Calculations on As5Pd6Sr2 (space group No. 139) with DFT-r2SCAN yield a net magnetic moment of 0.00 μB per formula unit.
With r2SCAN+rVV10, we obtain for AlGeO3 (space group No. 162) a net magnetic moment of 0.00 μB per formula unit.
Calculations on P2PtRb2 (space group No. 63) with DFT-r2SCAN yield a net magnetic moment of 0.00 μB per formula unit.
Calculations on Ti2VW (space group No. 225) with DFT-PBEsol yield a net magnetic moment of 1.98 μB per formula unit.
With r2SCAN+rVV10, we obtain for CaAg2Cd10 (space group Fmmm) a net magnetic moment of 0.00 μB per formula unit.
Calculations on Ba4H6HfLa2O12Ti5 (space group No. 164) with DFT-r2SCAN yield a net magnetic moment of 0.00 μB per formula unit.
With DFT-PBEsol, we obtain for Al2FeIr2MnZr2 (space group No. 115) (remark: another spin order may be lower) a net magnetic moment of 0.90 μB per formula unit.
Calculations on CoGa4Ir5 (space group No. 123) with DFT-r2SCAN yield a net magnetic moment of 2.73 μB per formula unit.
With DFT-r2SCAN, we obtain for BiILa2 (space group No. 166) a net magnetic moment of 0.00 μB per formula unit.
Calculations on GdAs (space group Fm-3m) with r2SCAN+rVV10 (remark: the magnetic order is undecided) yield a net magnetic moment of 0.00 μB per formula unit.
With r2SCAN+U, we obtain for Cs2NiFeO4 (space group P21) a net magnetic moment of 0.00 μB per formula unit.
Calculations on CrGaGeS5 (space group No. 13) with r2SCAN+rVV10 (remark: the magnetic order is undecided) yield a net magnetic moment of 1.50 μB per formula unit.
Calculations on CeO6Sr2Zr (space group No. 14) with r2SCAN+U yield a net magnetic moment of 0.00 μB per formula unit.
Calculations on K2MnFeC6N6 (space group Fm-3m) with DFT-r2SCAN (remark: another spin order may be lower) yield a net magnetic moment of 5.00 μB per formula unit.
Calculations on Br2CsF2Tl (space group No. 123) with DFT-r2SCAN yield a net magnetic moment of 0.00 μB per formula unit.
With DFT-PBE, we obtain for LuNi5 (space group P6/mmm) a net magnetic moment of 1.61 μB per formula unit.
Calculations on Ni8Ir15Au4 (space group C2/m) with DFT-r2SCAN (remark: the magnetic order is undecided) yield a net magnetic moment of 6.30 μB per formula unit.
With DFT-PBE, we obtain for F6PbSn (space group No. 148) a net magnetic moment of 0.00 μB per formula unit.
With DFT-r2SCAN, we obtain for In2La8Y (space group No. 71) a net magnetic moment of 0.00 μB per formula unit.
With DFT-r2SCAN, we obtain for TmZn2 (space group No. 74) (remark: 4f moments left out) a net magnetic moment of 0.00 μB per formula unit.
With DFT-r2SCAN, we obtain for GaIMnTe2 (space group No. 10) a net magnetic moment of 0.00 μB per formula unit.
Calculations on EuMn2Sb2 (space group P-3m1) with vdW-DF-cx+U (remark: not the ground state) yield a net magnetic moment of 13.00 μB per formula unit.
Calculations on AsEuHZn (space group No. 156) with DFT-r2SCAN yield a net magnetic moment of 7.0 μB per formula unit.
Calculations on BeMnS2 (space group No. 122) with LAK yield a net magnetic moment of 0.00 μB per formula unit.